Computed values

Ni₄TiSi₃ [R3] by SevenNet-0 (machine-learned potential) (remark: doubtful: it relaxed to a cell whose proportions differ from the given one's by over 8%) -> unit cell volume (hexagonal axes, 24 atoms) 282.6 Å³
Cs₂NaRuC₆N₆ [Fm3̄m] by GGA-PBEsol -> unit cell volume (Z = 4) 1387 Å³, volume per atom 21.67 Å³
HfAsP [P4/nmm] by DFT-LDA -> unit cell volume (Z = 2) 99.80 Å³, volume per atom 16.63 Å³
ZrTiTe₄ [P2/m] by vdW-DF3-opt1 -> unit cell volume 166.2 Å³, number of formula units Z 1
V₄AlC₃ MAX phase by GGA-PBE -> unit cell volume (16 atoms) 169.3 Å³, volume per atom 10.58 Å³
Sn3Si2 [R-3m] by GGA-PBEsol -> unit cell volume (hexagonal axes) 852.6 Å³, number of formula units Z 6
Sr3Bi2O [Cmcm] by r²SCAN -> unit cell volume 746.9 Å³, number of atoms in the cell 24
Cs₂PaF₆ [P3̄m1] by r2SCAN+rVV10 -> unit cell volume 182.7 Å³, number of atoms in the cell 9
TiCuPtAl [F4̄3m] by SOGGA11 -> unit cell volume 236.9 Å³, number of formula units Z 4, volume per atom 14.81 Å³
CaSn₂S₃ [P3̄m1] by DFT-LDA -> unit cell volume (Z = 1) 138.1 Å³
FePtPd₂Ni₂ [C2] by GGA-PBEsol -> unit cell volume 155.6 Å³, number of atoms in the cell 12
Ti4Ru5Al [P4/mmm] by GGA-PBEsol -> unit cell volume (10 atoms) 139.6 Å³
safflorite (CoAs₂) [Pnnm] by GGA-PBE -> unit cell volume 94.34 Å³, number of atoms in the cell 6
Sr₃Lu₄O₉ [R3] by GGA-PBEsol -> unit cell volume (hexagonal axes, Z = 3) 724.0 Å³, volume per atom 15.08 Å³
TiFe₅Si₄ [R3̄m] by r²SCAN -> unit cell volume (hexagonal axes, 30 atoms) 316.8 Å³
HfWO₄ [Cmmm] by r²SCAN -> unit cell volume (Z = 2) 144.5 Å³